First-principles data

trirutile-type Al₂O₆Te, at 600 K by r2SCAN meta-GGA => lattice thermal conductivity (a) 13 W/(m K), lattice thermal conductivity (b) 13 W/(m K), lattice thermal conductivity (c) 15 W/(m K)